DFT results

Formula, Space group, Case, Theory, Remark, Result
film of cubic BP(100) on rhombohedral NaScO2(10-14), -, -, r2SCAN+rVV10, -, shortest nearest-neighbor distance across the interface 1.36 Å; potential step due to the interface dipole 2.31 eV
CaRh2Si, P6_3/mmc, -, DFT-r2SCAN, -, absorptive part of the interband relative permittivity at 0.5 eV 77; absorptive part of the interband relative permittivity at 0.75 eV 39; absorptive part of the interband relative permittivity at 1 eV 31; absorptive part of the interband relative permittivity at 1.25 eV 34; absorptive part of the interband relative permittivity at 1.5 eV 27; absorptive part of the interband relative permittivity at 2 eV 18
BaYAgSe3, Cmcm, n-type carriers, r2SCAN+SOC, -, thermopower S with 1e+18 carriers/cm³ at 900 K -606 uV/K; thermopower S with 1e+19 carriers/cm³ at 900 K -409 uV/K; thermopower S with 1e+20 carriers/cm³ at 900 K -219 uV/K; thermopower S with 1e+21 carriers/cm³ at 900 K -73 uV/K
V3Sb2, C2/m, -, DFT-r2SCAN, -, single-crystal elastic constant C11 168 GPa; single-crystal elastic constant C12 24.2 GPa; single-crystal elastic constant C13 30.0 GPa; single-crystal elastic constant C22 82.6 GPa; single-crystal elastic constant C23 34.1 GPa; single-crystal elastic constant C33 148 GPa
Sr2CuRuO6, I4/m, -, r2SCAN+U, -, absorptive part of the interband relative permittivity at 3 eV 6.4; absorptive part of the interband relative permittivity at 5 eV 5.9
ordered SrAg2In1.5Al0.5, P-4m2, -, DFT-r2SCAN, -, bare plasma frequency ωpl 5.55 eV; root mean square (RMS) electron velocity on the Fermi surface 7.60 ×10⁵ m/s; interconnect figure of merit ρλ 12.6 ×10⁻¹⁶ Ω m²; lowest free-carrier plasma energy 4.53 eV; largest principal value of ωp 6.00 eV; product of resistivity and electron mean free path along the most favourable axis 10.6 ×10⁻¹⁶ Ω m²
ZrCoGa5, P4/mmm, -, DFT-PBEsol, -, ρ 7.573 g/cm3; mean nearest-neighbor separation 2.538 Å; cell parameter a 4.079 Å; cell length c 6.574 Å; average nearest-neighbor distance at the 8-coordinate Co site 2.409 Å
Ca2AgPuO6, C2/m, -, DFT-r2SCAN, -, energy above the convex hull 58 meV per atom; cohesive energy Ec 5.19 eV/atom; ρ 6.04 g/cm3; ΔEf with SOC -2.519 eV/atom
PtZnBi, F-43m, -, DFT-r2SCAN, -, "color coordinate L* 77; CIELAB a* 0.00; CIELAB b* (+ yellow, − blue) -3; CIELAB chroma C* 3"
CaPt4In6, P-6m2, -, DFT-r2SCAN, -, calcium 3d density of states at the Fermi energy per eV per calcium atom 0.30; platinum 5d density of states at the Fermi energy per eV per platinum atom 0.27; indium 5s density of states at the Fermi energy per eV per indium atom 0.098; indium 5p density of states at the Fermi energy per eV per indium atom 0.34
MgIrB, P6_222, -, "r2SCAN, for the best-conducting or the mean polarisation", above a zero of ε1 at 0.23 eV that is too damped to count, lowest plasmon excitation energy (polarization-averaged or polarized along the best-conducting direction) 20.88 eV
half-Heusler lithium zinc nitride, -, -, DFT-r2SCAN, -, Li root mean square displacement (1D RMSD) at 0 K 0.076 Å; Zn root mean square displacement (1D RMSD) at 0 K 0.042 Å; N root mean square displacement (1D RMSD) at 0 K 0.053 Å